Computed values

According to DFT (r2SCAN), Y2CoRhGa (Imm2) has an Y 4d PDOS at EF (states/eV/Y atom) of 0.49, a Co 3d PDOS at EF (states/eV/Co atom) of 0.53, a Rh 4d PDOS at EF (states/eV/Rh atom) of 0.34, a Ga 4s PDOS at EF (states/eV/Ga atom) of 0.026 and a Ga 4p PDOS at EF (states/eV/Ga atom) of 0.58. At the DFT (r2SCAN) level, Ca2Pd2AgIn5 (P4/mbm) shows a Ca 3d PDOS at EF (states/eV/Ca atom) of 0.38, a Pd 4d PDOS at EF (states/eV/Pd atom) of 0.18, an Ag 4d PDOS at EF (states/eV/Ag atom) of 0.068, an In 5s PDOS at EF (states/eV/In atom) of 0.079 and an In 5p PDOS at EF (states/eV/In atom) of 0.46. According to DFT (r2SCAN), TaVIr2 (P4/mmm) has a Ta 5d PDOS at EF (states/eV/Ta atom) of 0.48, a V 3d PDOS at EF (states/eV/V atom) of 0.73 and an Ir 5d PDOS at EF (states/eV/Ir atom) of 0.24. According to DFT (r2SCAN), LaPtAu4 (R3m) has a La 5d PDOS at EF (states/eV/La atom) of 1.00, a La 4f PDOS at EF (states/eV/La atom) of 0.11, a Pt 5d PDOS at EF (states/eV/Pt atom) of 0.26 and an Au 5d PDOS at EF (states/eV/Au atom) of 0.13.